{"compound": "K4LiBi11Fe12O38", "space_group": "F-43m, No. 216", "method": "r2SCAN+rVV10", "volume of the conventional unit cell [Å³]": 3794, "number of atoms in the cell": 264}
{"compound": "Bi2O2Te", "space_group": "I4/mmm, No. 139", "method": "BEEF-vdW", "volume of the conventional unit cell (10 atoms) [Å³]": 212.9}
{"compound": "BaMgNiF6", "space_group": "P-31c, No. 163", "method": "r2SCAN+U", "volume of the conventional unit cell (Z = 2) [Å³]": 271.1}
{"compound": "V2Au3P3", "space_group": "P-62m, No. 189", "method": "r2SCAN+rVV10", "volume of the conventional unit cell (8 atoms) [Å³]": 125.1, "volume per atom [Å³]": 15.64}
{"compound": "Pt5Pd", "space_group": "P4/mmm, No. 123", "method": "DFT-PBEsol", "volume of the conventional unit cell [Å³]": 89.60, "number of formula units Z": 1, "volume per atom [Å³]": 14.93}
{"compound": "Ga4AlSbAs4", "space_group": "I-4m2, No. 119", "method": "r2SCAN+D3(BJ)", "volume of the conventional unit cell [Å³]": 472.5, "number of formula units Z": 2}
{"compound": "LiLaAu4Ge4", "space_group": "P4mm", "method": "MACE-MPA-0 (machine-learned potential)", "volume of the conventional unit cell (Z = 1) [Å³]": 213.4, "volume per atom [Å³]": 21.34}
{"compound": "Pb7CdTe8", "space_group": "Pmmm, No. 47", "method": "DFT-HSE06", "volume of the conventional unit cell [Å³]": 540.5, "number of formula units Z": 1, "volume per atom [Å³]": 33.78}
{"compound": "VRuCoPt", "space_group": "P-1, No. 2", "method": "HSEsol", "volume of the conventional unit cell [Å³]": 49.52, "number of formula units Z": 1, "volume per atom [Å³]": 12.38}
{"compound": "Sc3HfH8", "space_group": "Cmmm, No. 65", "method": "DFT-r2SCAN", "volume of the conventional unit cell [Å³]": 212.9, "number of formula units Z": 2}
{"compound": "Ba2BN2Cl", "space_group": "R-3m, No. 166", "method": "DFT (LDA)", "volume of the conventional unit cell (hexagonal axes, Z = 3) [Å³]": 411.8}
{"compound": "NiVO4", "space_group": "Cmcm, No. 63", "method": "r2SCAN+U", "volume of the conventional unit cell (Z = 4) [Å³]": 267.8, "volume per atom [Å³]": 11.16}
{"compound": "Na2RbBiI6", "space_group": "Fm-3m", "method": "SevenNet-0 (machine-learned potential)", "volume of the conventional unit cell [Å³]": 2120, "number of formula units Z": 4}
{"compound": "La8Pt3Te5", "space_group": "R-3m, No. 166", "method": "DFT-r2SCAN", "volume of the conventional unit cell (hexagonal axes) [Å³]": 1542, "number of atoms in the cell": 48}
{"compound": "Cs2TlRhCl6", "space_group": "Fm-3m, No. 225", "method": "revM06", "volume of the conventional unit cell [Å³]": 1232, "number of atoms in the cell": 40}
{"compound": "LiVCl4", "space_group": "C2/m, No. 12", "method": "r2SCAN+rVV10", "volume of the conventional unit cell (Z = 2) [Å³]": 248.6, "volume per atom [Å³]": 20.72}